| compound | space group | lab value | theory | result |
|---|---|---|---|---|
| HfNbCoSi2 | No. 12 | - | r²SCAN | largest on-site spin moment (sphere-integrated) 0.79 Bohr magnetons |
| GdNiZn | No. 189 | - | r²SCAN | largest on-site spin moment (sphere-integrated) 7.09 Bohr magnetons |
| LaMnC | P-1 | - | r²SCAN | largest on-site spin moment (sphere-integrated) 1.98 Bohr magnetons; total energy of the lowest non-AM ordering minus that of the lowest AM ordering -93 meV per magnetic atom |
| CaCoTa2N4 | Cmcm | - | r²SCAN | largest on-site spin moment (sphere-integrated) 1.53 Bohr magnetons |
| Ag2CuMnO4 | No. 10 | - | r²SCAN+U | largest on-site spin moment (sphere-integrated) 2.64 Bohr magnetons |
| CaLa4Co2 | No. 2 | - | r²SCAN | largest on-site spin moment (sphere-integrated) 0.50 Bohr magnetons |
| Mn(AsF6)2 (manganese(II) hexafluoroarsenate) | No. 2 | - | r²SCAN+U+rVV10 | largest on-site spin moment (sphere-integrated) 4.29 Bohr magnetons |
| YMnInTe3 | No. 63 | - | r²SCAN+rVV10 | largest on-site spin moment (sphere-integrated) 4.22 Bohr magnetons |
| Ba2NiF6 | No. 139 | ordered moment = 1.9 μB (tetragonal, for Ni, 4.2 K) | r²SCAN+U | largest on-site spin moment (sphere-integrated) 1.72 Bohr magnetons |
| Zn4MnTe4Se | No. 82 | - | r²SCAN+rVV10 | largest on-site spin moment (sphere-integrated) 4.34 Bohr magnetons |
| V3Ga | Cmcm | - | r²SCAN | largest on-site spin moment (sphere-integrated) 0.78 Bohr magnetons; total energy of the lowest non-AM ordering minus that of the lowest AM ordering -12 meV per magnetic atom |
| Ti4CrAu3 | No. 123 | - | r²SCAN | largest on-site spin moment (sphere-integrated) 1.63 Bohr magnetons |
| NiGa2S4 | P-3m1 | - | r²SCAN+rVV10 | largest on-site spin moment (sphere-integrated) 1.41 Bohr magnetons |
| Zn2FeWO6 | P21/c | - | r²SCAN+U | largest on-site spin moment (sphere-integrated) 3.39 Bohr magnetons; total energy of the lowest non-AM ordering minus that of the lowest AM ordering -4.6 meV per magnetic atom |
| ZnScCrO4 | No. 74 | - | r²SCAN+U | largest on-site spin moment (sphere-integrated) 2.43 Bohr magnetons; total energy of the lowest non-AM ordering minus that of the lowest AM ordering -2.6 meV per magnetic atom |
| Y3Co2Si3 | No. 63 | - | r²SCAN | largest on-site spin moment (sphere-integrated) 1.16 Bohr magnetons; total energy of the lowest non-AM ordering minus that of the lowest AM ordering -38 meV per magnetic atom |